DFT-r2SCAN run on tetragonal Al4ZnNi (I4_1/amd) finished: wavelength of the dip in reflectivity = 640 nm, reflectance at the dip minimum = 28 %
DFT-r2SCAN run on ThCd2 (P6/mmm) finished: ΔH_f = -0.2 eV atom⁻¹